DFT results

GaZn2Sc2 (#127)
functional: r2SCAN meta-GGA
wavelength of the reflectance dip: 600 nm
R_min at the reflectivity dip: 49 %